DFT results

CaLaY<sub>2</sub> (space group R-3m); r2SCAN; occupation n_5d per La atom: 2.5; occupied La 5d band center relative to the Fermi level: -0.94 eV; occupation n_4f per La atom: 0.1; occupied La 4f band center relative to the Fermi level: -0.52 eV; occupation n_4d per Y atom: 2.0; occupied Y 4d band center relative to the Fermi level: -0.80 eV